Simulation summary

MgCd2O3 (space group P-3m1, No. 164), biaxial ε∥ = +0.75%, (0001) plane
functional: DFT-r2SCAN
unit-cell parameter a: 3.226 Å
c-axis length: 7.979 Å
ρ: 6.861 g/cm3
mean distance to the closest neighbouring atom: 2.257 Å
minimum first-shell coordination distance d_min of Mg: 2.176 Å
distance from magnesium to the furthest atom in its first coordination sphere: 2.176 Å

Mg3SnSe4 (space group I-42m, No. 121)
functional: r²SCAN+rVV10
hull distance: 151 meV/atom
cohesive energy per atom: 3.54 eV per atom
ρ: 3.68 g/cm3
formation energy with SOC: -1.070 eV per atom

Pt6Si5(001)/La2O2Se(0001) stack
functional: r²SCAN+rVV10
shortest nearest-neighbour distance across the interface: 1.71 Å
interface dipole: 2.85 eV

BaMg12 (space group I4/mmm, No. 139)
functional: DFT-r2SCAN
electric field gradient Vzz at Ba: 3.27 ×10²¹ V/m²
Ba-site field-gradient asymmetry parameter: 0.00
magnitude of e²qQ/h at the Ba site: 18.7 MHz
highest NQR transition frequency for Ba: 9.34 MHz

Mo3Cr3Ge2 (space group Pmm2, No. 25)
functional: DFT-r2SCAN
resistivity–mean free path product along the worst axis: 14.2 ×10⁻¹⁶ Ω m²
degree of transport spin polarisation: 7 %

Cs2SrCaI2Br4 (space group I4/mmm)
functional: DFT-r2SCAN
remark: without LO-TO splitting
highest optical phonon frequency at Γ: 208 cm^-1

YNi3Ga2 (space group Cmmm, No. 65)
functional: PBEsol+DMFT
maximum dynamically screened moment of a d shell in the paramagnetic state: 0.098 μB
maximum short-time (τ = 0) d-shell moment: 1.007 μB
mass enhancement m*/m: 1.293

CsAu2AsSe4 (space group I222)
functional: r²SCAN+rVV10 shifted to the HSE06 gap
computed absorption onset relative to the band gap: 0.49 eV
threshold energy for direct absorption of 10 per micrometer: 2.37 eV
coefficient of direct absorption for 589 nm light: 4.4 per μm
theoretical maximum power conversion efficiency of a 0.5 μm thick solar cell from direct absorption: 19.3 %